## MnInGaF$_6$ (space group P312, trigonal)
r2SCAN+U results
magnetic moment on the manganese atom: 4.28 μ_B

## C6H8FeN10O2S2 (space group C2/c)
r2SCAN+rVV10 results
magnetic moment on the iron atom: 3.63 μ_B

## BaCa$_2$RhIn (space group P4/mmm, tetragonal)
DFT-r2SCAN results
magnetic moment on the barium atom: 0.17 μ_B
magnetic moment on the calcium atom: 0.03 μ_B
magnetic moment on the rhodium atom: 0.12 μ_B

## Sr$_2$NiRh$_4$As$_3$ (space group P-4m2, tetragonal)
DFT-r2SCAN results
magnetic moment on the nickel atom: 0.73 μ_B

## C$_{24}$H$_{22}$CuN$_4$O$_4$ (space group P-1, triclinic)
r2SCAN+rVV10 results
magnetic moment on the copper atom: 0.67 μ_B

## NaAgNpBr$_6$ (space group P-31c, trigonal)
r2SCAN+rVV10 results
magnetic moment on the neptunium atom: 2.98 μ_B

## K$_2$CePuO$_4$ (space group P2/m, monoclinic)
r2SCAN+U results
magnetic moment on the cerium atom: 0.94 μ_B
magnetic moment on the plutonium atom: 4.40 μ_B

## CuRe$_2$O$_8$ (space group P-1, triclinic)
r2SCAN+U+rVV10 results
magnetic moment on the copper atom: 0.76 μ_B

## RbIn2PuI6 (space group R3)
r2SCAN+U results
magnetic moment on the plutonium atom: 4.94 μ_B

## FeV$_2$S$_4$ (space group C2/m, monoclinic)
DFT-r2SCAN results
magnetic moment on the iron atom: 3.34 μ_B
magnetic moment on the vanadium atom: -1.63 μ_B

## MnTi$_2$S$_4$ (space group C2/m, monoclinic)
DFT-r2SCAN results
magnetic moment on the manganese atom: 4.10 μ_B
magnetic moment on the titanium atom: -0.57 μ_B

## CaPtRhO$_6$ (space group P-31c, trigonal)
DFT-r2SCAN results
magnetic moment on the platinum atom: 0.29 μ_B
magnetic moment on the rhodium atom: 0.90 μ_B
magnetic moment on the oxygen atom: 0.23 μ_B